{"formula": "Cd4Ca9Sr4O17", "sg": "P4/mmm", "case": "ion: Cu, by: interstitial, directions: 1", "xc": "r2SCAN (on a learned potential's structures, which DFT didn't relax again where its forces were small, with any size correction from that potential's own relaxations)", "copper interstitial migration energy along the most favorable pathway [eV]": 3.25}